Simulation summary

We ran PET-OMat-S (machine-learned potential) on Al2La3Mg [P-3m1] and found that its unit-cell volume is 341.6 Å³, its number of atoms in the cell is 12 and its volume per atom is 28.47 Å³.
We ran r²SCAN+rVV10 on Pb4SCl6 [Cm] and found that its conventional cell volume (22 atoms) is 585.2 Å³.
We ran hybrid DFT (HSE06) on rutile-type zirconium oxide and found that its unit cell volume is 76.63 Å³ and its number of formula units Z is 2.
We ran DFT (r2SCAN) on RaAs2O6 [P-31m] and found that its unit cell volume (9 atoms) is 126.7 Å³.
When SbBO3 [P21/c] is calculated with DFT (r2SCAN), the cell volume V (20 atoms) is 306.6 Å³.
We ran hybrid DFT (HSE06) on Zr2C [P-3m1] and found that its cell volume V is 51.90 Å³ and its number of formula units Z is 1.
When Bi2Sc2Sb2Te9 [Cm] is calculated with r²SCAN+D3(BJ), the unit cell volume (30 atoms) is 986.9 Å³.
We ran DFT (PBE) on Sr2Gd3Mg4 [I4/mmm] and found that its unit cell volume (Z = 2) is 585.0 Å³ and its volume per atom is 32.50 Å³.
We ran DFT (r2SCAN) on HgLi2SiO4 [Pc] and found that its volume of the conventional unit cell is 182.9 Å³ and its number of formula units Z is 2.
We ran PET-MAD-S 1.6 (machine-learned potential) on AlInNSb [R3m] and found that its volume of the conventional unit cell (hexagonal axes) is 258.8 Å³ and its number of formula units Z is 3.
When hcp copper is calculated with DFT (r2SCAN), the conventional cell volume is 23.00 Å³ and the number of atoms in the cell is 2.
We ran DFT (r2SCAN) on InZn10Ba3 [Immm] and found that its volume of the conventional unit cell is 628.3 Å³ and its number of atoms in the cell is 28.
When Ga3AlPAs3 [Pmm2] is calculated with DFT (PBEsol), the cell volume V is 176.7 Å³ and the number of atoms in the cell is 8.
When Tl4Sc3 [R-3] is calculated with DFT (r2SCAN), the unit cell volume (hexagonal axes, 42 atoms) is 989.1 Å³.
When Bi2OSe2 [C2/m] is calculated with r²SCAN+rVV10, the unit cell volume is 507.2 Å³ and the number of formula units Z is 4.
When AuMnZr6 [Cmmm] is calculated with DFT (PBEsol), the volume of the conventional unit cell is 315.6 Å³ and the number of atoms in the cell is 16.